formula	space group	case	functional	remark	result
(010)-oriented orthorhombic lead cyanamide surface	Pnma	-	band alignment in G0W0 (on r2SCAN's bands)	-	surface ionisation energy by G0W0 6.11 eV; surface electron affinity by G0W0 3.16 eV
(111)-oriented monoclinic ordered K<sub>0.5</sub>Na<sub>0.5</sub>GaTe<sub>2</sub> surface	C2/c	against: water	band alignment in G0W0 (on r2SCAN's bands)	a learned potential puts a cut that couldn't be used 0.07 J/m² lower	surface ionisation energy by G0W0 5.74 eV; surface electron affinity by G0W0 3.34 eV; margin for making hydrogen at pH 7 by G0W0 0.68 eV; margin for making oxygen at pH 7 by G0W0 0.49 eV; limiting margin for splitting neutral water by G0W0 at the most stable face 0.49 eV